First-principles data

- HfRhSc in P4/nmm: r2SCAN bulk modulus B 118 GPa
- InIr2O7Y in Imma: PBEsol bulk modulus B 212 GPa
- Al3V2 in C2/m: r2SCAN bulk modulus B 140 GPa
- PdCu2Au2Zn2 in C2/m: r2SCAN bulk modulus B 147 GPa
- Ti2Cu2In in P4/mbm: r2SCAN bulk modulus B 128 GPa
- Ag4Ge2Sc3Si2 in Immm: r2SCAN bulk modulus B 107 GPa
- CuIn3Y in I4mm: r2SCAN bulk modulus B 74 GPa
- BiBr6InNa2 in R3: PBEsol bulk modulus B 17 GPa
- AlC2W in P3m1: PET-OMat-S (machine-learned potential) bulk modulus B 178 GPa
- Ag2O10PTi2V in Pna21: r2SCAN+rVV10 bulk modulus B 54 GPa
- BrCuO2Sr2 in R-3m: r2SCAN+U+rVV10 bulk modulus B 56 GPa
- Ba3S8Ta2 in P2/m: r2SCAN+rVV10 bulk modulus B 48 GPa
- PrPdSi in P21/c: r2SCAN bulk modulus B 102 GPa
- Al2Fe9Ga in Immm: PET-OMat-S (machine-learned potential) bulk modulus B 123 GPa
- GdNi in Cmcm: r2SCAN bulk modulus B 75 GPa
- Fe4Mo3O15 in R3: r2SCAN+U bulk modulus B 52 GPa